Calculated properties

According to r²SCAN+rVV10, InSr2O3Br (P4/nmm, no. 129) has a calculated bandgap energy of 2.82 eV.